First-principles data

With DFT (r2SCAN), we obtain for Sr2Cu2HfS5 (space group C2/m) (at T = 300 K) a cubic forces at classical thermal displacements percent of harmonic of 22, a four phonon percent of heat carrying phonons scattering of 14 and a tunnelling percent of conductivity of 12.

With DFT (r2SCAN), we obtain for α-PbO2-type germania (at T = 600 K) a cubic forces at classical thermal displacements percent of harmonic of 15, a four phonon percent of heat carrying phonons scattering of 4 and a tunnelling percent of conductivity of 6.